DFT results

orthorhombic MoHfSi [Ima2] | vdW-DF-C09 | unit cell volume: 194.2 Å³ | number of atoms in the cell: 12
monoclinic Ag6Cu [C2/m] | DFT (r2SCAN) | conventional cell volume: 230.9 Å³ | number of atoms in the cell: 14
monoclinic GeSi8C3 [Cm] | PET-MAD-S 1.6 (machine-learned potential) | unit cell volume (24 atoms): 382.7 Å³
hexagonal Co2OS [P-6m2] | DFT (r2SCAN) | unit-cell volume: 40.98 Å³ | number of atoms in the cell: 4
monoclinic PdNa2O3 [C2/m] | DFT (r2SCAN) | unit-cell volume (Z = 4): 264.2 Å³
C40 tantalum disilicide [P6_422] | DFT (r2SCAN) | unit cell volume (9 atoms): 129.7 Å³
tetragonal InCu2BSe4 [I-4] | hybrid DFT (HSE06) | cell volume: 332.8 Å³ | number of atoms in the cell: 16
Ni6InSb [P-6m2] | DFT-PBEsol | unit cell volume (Z = 1): 99.24 Å³
tetragonal PbPd4Li3 [P4/mmm] | DFT (r2SCAN) | unit-cell volume (8 atoms): 117.8 Å³
tetragonal niobium monoarsenide [I4_1md] | DFT-PBEsol | unit cell volume: 137.2 Å³ | number of atoms in the cell: 8
rhombohedral AgLa2CsSe4 [R3m] | r2SCAN+rVV10 | unit-cell volume (hexagonal axes, Z = 3): 768.7 Å³ | volume per atom: 32.03 Å³
trigonal In2NP [P3m1] | PET-OMAD-S (machine-learned potential) | unit cell volume: 241.3 Å³ | number of formula units Z: 3 | volume per atom: 20.11 Å³
tetragonal nickel monogermanide [P4/nmm] | SevenNet-l3i5 (machine-learned potential) | conventional cell volume: 53.15 Å³ | number of atoms in the cell: 4
cubic IrLuH3 [Pm-3m] | DFT (r2SCAN) | unit cell volume: 47.70 Å³ | number of formula units Z: 1 | volume per atom: 9.540 Å³
Li2PdAu [Fm-3m] | DFT (r2SCAN) | unit cell volume: 220.2 Å³ | number of formula units Z: 4 | volume per atom: 13.76 Å³
MAX-phase V2CGe | DFT (r2SCAN) | cell volume V (Z = 2): 93.88 Å³
orthorhombic TaZr3N2 [Cmcm] | DFT (r2SCAN) | volume of the unit cell (Z = 4): 368.4 Å³
orthorhombic IrNi2Re3 [Pmma] | DFT (r2SCAN) | unit cell volume (12 atoms): 158.2 Å³
monoclinic Sb4Se4Br3Cl [Cm] | rVV10 | unit cell volume: 724.2 Å³ | number of formula units Z: 2
InSnP [I4mm] | PET-OMat-S (machine-learned potential) | cell volume V: 146.0 Å³ | number of formula units Z: 2
orthorhombic AgPdSc [Fmm2] | r2SCAN+SOC | cell volume V: 211.7 Å³ | number of atoms in the cell: 12
tetragonal Mn2Cs7F11 [I4/mmm] | r2SCAN+U | conventional cell volume (Z = 2): 882.4 Å³ | volume per atom: 22.06 Å³
monoclinic Ni17O32As6 [P2/m] | r2SCAN+U | unit cell volume (55 atoms): 564.9 Å³
tetragonal Pt3Cr2 [I4/mmm] | OFR2 (remark: doubtful) | cell volume V (Z = 2): 136.2 Å³